Calculated properties

According to PBEsol+DMFT, Co5Ir (P4/mmm) has a Sommerfeld coefficient of 74.82 mJ/(mol K²). At the PBEsol+DMFT level, NbSi3C4 (Amm2) (at 6 GPa) shows a Sommerfeld coefficient of 5.224 mJ/(mol K²). According to PBEsol+DMFT, SrCo3Ga2 (P6/mmm) (on the lattice of SrIr3Ga2) has a Sommerfeld coefficient of 94.62 mJ/(mol K²). At the PBEsol+DMFT level, WTi2S2Se4 (P3m1) shows a Sommerfeld coefficient of 2.358 mJ/(mol K²). At the PBEsol+DMFT level, Y3PdIn5 (P-62m) (-1.5% uniaxial strain along [1-100]) shows a Sommerfeld coefficient of 7.029 mJ/(mol K²). At the PBEsol+DMFT level, WTi2S6 (C2/m) shows a Sommerfeld coefficient of 11.142 mJ/(mol K²). At the PBEsol+DMFT level, a (100)-oriented slab of YNiSiN (~7 Å thick, indexed on the ordered crystal's axes) shows a Sommerfeld coefficient of 6.524 mJ/(mol K²). At the PBEsol+DMFT level, W3Ti (Fm-3m) shows a Sommerfeld coefficient of 7.908 mJ/(mol K²). According to PBEsol+DMFT, Pd5Al (Pmmn) has a Sommerfeld coefficient of 8.946 mJ/(mol K²). According to PBEsol+DMFT, Ni3Co4Ga (P4/mmm) has a Sommerfeld coefficient of 113.68 mJ/(mol K²). At the PBEsol+DMFT level, CrZn3Ir5 (Imm2) shows a Sommerfeld coefficient of 27.144 mJ/(mol K²). According to PBEsol+DMFT, TiTa2VC3 (R3m) has a Sommerfeld coefficient of 14.357 mJ/(mol K²). According to PBEsol+DMFT, FeIr3Ga4 (Im-3m) has a Sommerfeld coefficient of 5.608 mJ/(mol K²). At the PBEsol+DMFT level, MoWIr2Rh6Ni6 (I-42m) shows a Sommerfeld coefficient of 93.70 mJ/(mol K²). According to PBEsol+DMFT, Zr2V2SSe7 (P3m1) has a Sommerfeld coefficient of 46.51 mJ/(mol K²). At the PBEsol+DMFT level, Mo2Ge (P-31m) shows a Sommerfeld coefficient of 4.269 mJ/(mol K²).